* stibiocolumbite (NbSbO4): r2SCAN C44 34.6 GPa, C55 48.6 GPa, C66 30.8 GPa